{"compound": "Ba3WO6 (tribarium tungstate)", "space_group": "R-3", "system": "electron transport", "method": "HSE06+SOC", "thermopower S with 1e+18 carriers/cm³ at 900 K [μV K⁻¹]": -725, "thermopower S with 1e+19 carriers/cm³ at 900 K [μV K⁻¹]": -527, "thermopower S with 1e+20 carriers/cm³ at 900 K [μV K⁻¹]": -329, "thermopower S with 1e+21 carriers/cm³ at 900 K [μV K⁻¹]": -137}
{"compound": "IrTaSi", "space_group": "Pnma", "system": "electron transport", "method": "HSE06+SOC", "thermopower S with 1e+18 carriers/cm³ at 900 K [μV K⁻¹]": -8, "thermopower S with 1e+19 carriers/cm³ at 900 K [μV K⁻¹]": -8, "thermopower S with 1e+20 carriers/cm³ at 900 K [μV K⁻¹]": -9, "thermopower S with 1e+21 carriers/cm³ at 900 K [μV K⁻¹]": -15}